Task: estimate the LDA result for Nb substituting for Si (site 2 of 2) in Y2Si2O7 in P21/m (1 in 8).
Answer: net spin magnetization integrated over the cell 1 Bohr magnetons and maximum local spin moment 0.631 Bohr magnetons

Q: What does rVV10 give for Br-site Te (site 3 of 3) in Sc2H2ClBr3 in P3m1 (sublattice concentration 1/12) (remark: doubtful: the moment doesn't fit the electron count, so bands are partly filled on this k-mesh)?
A: The net spin magnetization integrated over the cell is 0.778 Bohr magnetons and the maximum local spin moment is 0.370 Bohr magnetons.

Q: What does r2SCAN+rVV10 give for vanadium-site Sn in alpha-V2Cu3O8 in P-1 (sublattice concentration 1/4)?
A: The net spin magnetization integrated over the cell is 5 Bohr magnetons and the maximum local spin moment is 0.696 Bohr magnetons.

Task: estimate the HSE06 result for O-site F in Fe2O3 in R-3c (4.17% F doping) (remark: doubtful: the cells may be in different spin or electronic states, so their differences needn't come from the stated change).
Answer: net spin magnetization integrated over the cell 79 Bohr magnetons

Task: estimate the PBEsol result for a neutral La vacancy (site 1 of 2) in La2YLuO6 in R3 (30-atom cell).
Answer: net spin magnetization integrated over the cell 2.986 Bohr magnetons and maximum local spin moment 0.371 Bohr magnetons

Q: What does WC give for a neutral Cu interstitial in Sc3LaO6 in R3 (calculated in a cell of 40 atoms)?
A: The net spin magnetization integrated over the cell is 1 Bohr magnetons and the maximum local spin moment is 0.286 Bohr magnetons.

Q: What does EV93 give for O-site C in rhombohedral TaBiBa2O6 (sublattice concentration 1/18)?
A: The net spin magnetization integrated over the cell is 2.004 Bohr magnetons and the maximum local spin moment is 0.747 Bohr magnetons.

Task: estimate the r2SCAN+rVV10 result for O substituting for F in LiScTl2F6 in Fm-3m (1 in 18).
Answer: net spin magnetization integrated over the cell 1 Bohr magnetons and maximum local spin moment 0.700 Bohr magnetons

Q: What does PBEsol give for W-site Zn in WO3 in P-42_1m (sublattice concentration 1/8) (remark: doubtful: the cell isn't fully relaxed)?
A: The net spin magnetization integrated over the cell is 2.222 Bohr magnetons and the maximum local spin moment is 0.981 Bohr magnetons.

Q: What does BEEF-vdW give for Fe-site Ge in epsilon-FeSi (sublattice concentration 1/16)?
A: The net spin magnetization integrated over the cell is 2 Bohr magnetons and the maximum local spin moment is 0.499 Bohr magnetons.

Task: estimate the r2SCAN result for a neutral O vacancy (site 1 of 2) in Na5PuO6 in C2/m (36-atom cell).
Answer: net spin magnetization integrated over the cell 5 Bohr magnetons and maximum local spin moment 2.616 Bohr magnetons

Task: estimate the r2SCAN result for a neutral vacant Sb site in ZnYSbO in P4/nmm (calculated in a cell of 32 atoms) (remark: doubtful).
Answer: net spin magnetization integrated over the cell 0.480 Bohr magnetons and maximum local spin moment 0.047 Bohr magnetons

Task: estimate the rVV10 result for Sn-site Nb in SnSb2Te4 in R-3m (sublattice concentration 1/4) (remark: doubtful: the moment doesn't fit the electron count, so bands are partly filled on this k-mesh).
Answer: net spin magnetization integrated over the cell 2.852 Bohr magnetons and maximum local spin moment 1.860 Bohr magnetons

Task: estimate the r2SCAN+rVV10 result for a neutral Rb interstitial in Rb2Mn3Se4 in Ibam (36-atom cell) (remark: not the ground state).
Answer: net spin magnetization integrated over the cell 59 Bohr magnetons and maximum local spin moment 4.479 Bohr magnetons

Q: What does r2SCAN give for Nb substituting for In in zinc-blende InAs in F-43m (6.25% Nb)?
A: The net spin magnetization integrated over the cell is 1.926 Bohr magnetons and the maximum local spin moment is 1.241 Bohr magnetons.

Task: estimate the r2SCAN result for Na-site Sr (site 3 of 3) in NpNa5O6 in C2/m (sublattice concentration 1/15).
Answer: net spin magnetization integrated over the cell 1 Bohr magnetons and maximum local spin moment 0.413 Bohr magnetons

Task: estimate the r2SCAN+rVV10 result for a neutral F self-interstitial in CoCs2S2F in P-3m1 (calculated in a cell of 24 atoms).
Answer: net spin magnetization integrated over the cell 1 Bohr magnetons and maximum local spin moment 0.102 Bohr magnetons

Q: What does PBEsol give for Mn-site In in a sheet of HMnCl3 (sublattice concentration 1/6) (remark: not the ground state)?
A: The net spin magnetization integrated over the cell is 24 Bohr magnetons and the maximum local spin moment is 4.441 Bohr magnetons.

Q: What does HSE06 give for Ir-site Cu (4-fold site) in Ir5MnMg2B2 in P4/mbm (sublattice concentration 1/20) (remark: not the ground state; doubtful)?
A: The net spin magnetization integrated over the cell is 15.74 Bohr magnetons.

Q: What does r2SCAN give for Ge-site Be in orthorhombic MgGeN2 (sublattice concentration 1/8)?
A: The net spin magnetization integrated over the cell is 2 Bohr magnetons and the maximum local spin moment is 0.341 Bohr magnetons.

Task: estimate the r2SCAN result for a neutral vacant Sc site (site 3 of 4) in ordered Sc0.625Al0.375N in P4mm (calculated in a cell of 32 atoms) (remark: doubtful).
Answer: net spin magnetization integrated over the cell 0.333 Bohr magnetons and maximum local spin moment 0.459 Bohr magnetons

Q: What does r2SCAN give for a neutral Fe-on-Ca antisite in CaFeTaO5 in C2/c (32-atom cell)?
A: The net spin magnetization integrated over the cell is 4 Bohr magnetons, the maximum local spin moment is 3.992 Bohr magnetons and the median optical excitation energy is 5.695 eV.

Task: estimate the EV93 result for Cr-site Ag in L12 Pt3Cr in Pm-3m (sublattice concentration 1/8) (remark: doubtful).
Answer: net spin magnetization integrated over the cell 18.23 Bohr magnetons

Q: What does r2SCAN give for a neutral vacant Sn site in SnAg2RaS4 in I222 (calculated in a cell of 32 atoms) (remark: doubtful: the moment doesn't fit the electron count, so bands are partly filled on this k-mesh)?
A: The net spin magnetization integrated over the cell is 2.684 Bohr magnetons and the maximum local spin moment is 0.385 Bohr magnetons.

Q: What does r2SCAN+D3(BJ)-ATM give for S-site P (site 3 of 3) in CuY3GeS7 in P6_3 (sublattice concentration 1/14)?
A: The net spin magnetization integrated over the cell is 1 Bohr magnetons and the maximum local spin moment is 0.271 Bohr magnetons.

Task: estimate the r2SCAN result for Nb substituting for Al (next to 1 N) in Al6C3N2 in R-3m (1 in 24) (remark: doubtful: the moment doesn't fit the electron count, so bands are partly filled on this k-mesh).
Answer: net spin magnetization integrated over the cell 1.896 Bohr magnetons and maximum local spin moment 0.648 Bohr magnetons

Q: What does r2SCAN+D3(BJ) give for Hg-site Li (site 2 of 2) in ZnHg2MgS4 in P3m1 (sublattice concentration 1/8) (remark: doubtful: the moment doesn't fit the electron count, so bands are partly filled on this k-mesh)?
A: The net spin magnetization integrated over the cell is 0.555 Bohr magnetons and the maximum local spin moment is 0.069 Bohr magnetons.